DFT results

crystal  symmetry  theory  result
ordered Hf₀.₂₅Zr₀.₇₅Se₂  P-4m2  r2SCAN meta-GGA  volume of the conventional unit cell 288.2 Å³; number of atoms in the cell 12; volume per atom 24.01 Å³
Fe₂Pd₈Au  Immm  r2SCAN meta-GGA  unit cell volume (22 atoms) 335.5 Å³
ordered PuSb₀.₂₅P₀.₇₅  Pm-3m  DFT (PBEsol)  unit cell volume 189.9 Å³; number of atoms in the cell 8
V₃GeC₂  P6₃/mmc  r2SCAN meta-GGA  cell volume 130.1 Å³; number of atoms in the cell 12
Cs₂AgSbBr₆ double perovskite  Fm-3m  r²SCAN+rVV10  unit cell volume 1380 Å³; number of atoms in the cell 40
Li₃TaSSe₃  R3m  DFT (PBEsol)  unit-cell volume (hexagonal axes, Z = 3) 700.8 Å³
RbCs₂P  Fm-3m  DFT (PBEsol)  conventional cell volume 599.5 Å³; number of formula units Z 4
ordered Ga₀.₅Al₀.₅N  P-4m2  PET-MAD-S 1.6+D3(BJ) (machine-learned potential)  volume of the conventional unit cell 86.44 Å³; number of atoms in the cell 8
LaInSi  P63/mmc  r2SCAN meta-GGA  volume of the conventional unit cell (6 atoms) 152.5 Å³
TaWTiN3  P-62c  DFT (PBEsol)  cell volume V (12 atoms) 126.2 Å³
AuGa2  Fm-3m  DFT (PBEsol)  cell volume 225.3 Å³; number of atoms in the cell 12
Ta₂HfW₃  Cmmm  r²SCAN+D3(BJ)-ATM  conventional cell volume 205.5 Å³; number of formula units Z 2